Computed values

1. BaBe2Si2O7 (space group Pmn21, #31), at 300 K: r²SCAN frequency ω at which the normalized cumulative κL of 100 nm grains reaches 50% 154 cm^-1, frequency ω at which the normalized cumulative κL of 100 nm grains reaches 90% 499 cm^-1
2. ZnNiFe4O8 (space group R3m, #160), at 600 K: r2SCAN+U frequency ω at which the normalized cumulative κL of 100 nm grains reaches 50% 90 cm^-1, frequency ω at which the normalized cumulative κL of 100 nm grains reaches 90% 291 cm^-1
3. Fe2O(PO4) (space group C2/c, #15), at 600 K: r2SCAN+U frequency ω at which the normalized cumulative κL of 100 nm grains reaches 50% 98 cm^-1, frequency ω at which the normalized cumulative κL of 100 nm grains reaches 90% 277 cm^-1
4. CaLaAsTe (space group R3m, #160), at 300 K: r2SCAN+rVV10 frequency ω at which the normalized cumulative κL of 100 nm grains reaches 50% 64 cm^-1, frequency ω at which the normalized cumulative κL of 100 nm grains reaches 90% 121 cm^-1
5. RuSiP3O11 (space group R-3c, #167), at 600 K: r²SCAN frequency ω at which the normalized cumulative κL of 100 nm grains reaches 50% 61 cm^-1, frequency ω at which the normalized cumulative κL of 100 nm grains reaches 90% 313 cm^-1
6. ZnGaAlO4 (space group Imma, #74), at 300 K: r²SCAN frequency ω at which the normalized cumulative κL of 100 nm grains reaches 50% 108 cm^-1, frequency ω at which the normalized cumulative κL of 100 nm grains reaches 90% 309 cm^-1
7. HgIn2S4 thiospinel, at 300 K: r²SCAN frequency ω at which the normalized cumulative κL of 100 nm grains reaches 50% 66 cm^-1, frequency ω at which the normalized cumulative κL of 100 nm grains reaches 90% 181 cm^-1
8. half-Heusler ErAuSn (space group F-43m, #216), at 300 K: r²SCAN frequency ω at which the normalized cumulative κL of 100 nm grains reaches 50% 62 cm^-1, frequency ω at which the normalized cumulative κL of 100 nm grains reaches 90% 123 cm^-1